Calculated properties

## TeO2 (Pmc21)
r2SCAN+rVV10 results
distance to the next valence band: 0.24 eV

## La2S3 (Pnma)
r2SCAN+rVV10 results
distance to the next valence band: 0.15 eV

## rhombohedral Sr₂LaPaS₆ (R3)
r2SCAN+rVV10 results
distance to the next valence band: 0.01 eV

## alpha-LaS2 (P21/c)
DFT (r2SCAN) results
distance to the next valence band: 0.00 eV

## tetragonal Na₅Sm₄Si₄O₁₆F (I4̄)
DFT (r2SCAN) results
distance to the next valence band: 0.00 eV

## orthorhombic NaAlSeS (I2₁2₁2₁)
DFT (r2SCAN) results
distance to the next valence band: 0.17 eV

## hexagonal dipotassium sulfide (P6₃/mmc)
r2SCAN+rVV10 results
distance to the next valence band: 0.47 eV

## monoclinic cerium(IV) bromide (P2/c)
r2SCAN+rVV10 results
distance to the next valence band: 0.00 eV

## monoclinic Bi₂Te₂O₇ (C2/m)
DFT (r2SCAN) results
distance to the next valence band: 0.43 eV

## hexagonal scandium orthophosphate (P6₃mc)
DFT (r2SCAN) results
distance to the next valence band: 0.00 eV

## rhombohedral Na₃Nd₃ZrSe₈ (R3̄m)
r2SCAN+rVV10 results
distance to the next valence band: 0.00 eV

## orthorhombic Rb₂KCaCl₅ (Immm)
r2SCAN+rVV10 results
distance to the next valence band: 0.00 eV

## rhombohedral magnesium sulphide (R3m)
DFT (r2SCAN) results
distance to the next valence band: 0.00 eV

## Cs2HBr (R3m)
r2SCAN+rVV10 results
distance to the next valence band: 1.40 eV

## MgAl2Si6O16 (P1)
DFT (r2SCAN) results
distance to the next valence band: 0.01 eV

## monoclinic ordered Mg₀.₅Cd₀.₅Te₀.₅Se₀.₅ (Cc)
r2SCAN+rVV10 results
distance to the next valence band: 0.05 eV